Calculated properties

formula & symmetry & method & remark & formation energy [eV per atom] \\
\hline
Sc4SiAsS2 & P2/m & DFT (r2SCAN) & - & -1.67 \\
ordered Ta0.8Nb0.2 & I4/m & PET-OMat-S (machine-learned potential) & - & 0.00 \\
Ta5Mn3 & P4/mmm & DFT (r2SCAN) & - & -0.09 \\
Rb2Mg2BiAs & P4mm & r2SCAN+rVV10 & - & -0.70 \\
V3W4Cr & P4/mmm & DFT (r2SCAN) & - & -0.04 \\
FeRhAu2 & P4mm & DFT (r2SCAN) & - & -0.02 \\
YMnO3 & P63cm & hybrid DFT (HSE06) & - & -2.87 \\
HfNb2CrC4 & C2/m & DFT (r2SCAN) & - & -0.59 \\
Fe3Ni4Al & I4/mmm & DFT (r2SCAN) & - & -0.21 \\
Sc4TiN5 & I4/m & DFT (r2SCAN) & - & -2.13 \\
SrCaSn2N4 & P4mm & r2SCAN+D3(BJ)-ATM & - & -0.45 \\
In8Ga6AlMoF32 & C2/m & DFT (r2SCAN) & - & -2.59 \\
BaRu2AsP & I4mm & DFT (r2SCAN) & - & -0.95 \\
V4CoNi4 & I4/mmm & DFT (LDA) & doubtful: it includes the strain energy of another functional's geometry & -0.15 \\
InTi4N5 & P-31m & DFT (r2SCAN) & - & -1.56 \\
Ba2CdIn7 & P-4m2 & PET-OMat-S (machine-learned potential) & - & -0.37 \\
CaBiS2Br & C2/m & PET-MAD-S 1.6+D3(BJ) (machine-learned potential) & - & -1.54 \\
Rb5UF9 & Cmc21 & r2SCAN+U & - & -3.35 \\
SrPb2S3 & P-3m1 & AM05 & - & -1.18 \\
Y2ZrGeTe6 & C2 & r2SCAN+rVV10 & - & -1.12 \\
NbTiCN & R3m & RPA@r2SCAN & - & -1.14 \\
Fe4Rh & I4/m & DFT (r2SCAN) & - & -0.12 \\
MgCuIn & P-62m & DFT (r2SCAN) & - & -0.10 \\
KAuZrS3 & P21/m & DFT (r2SCAN) & - & -1.34 \\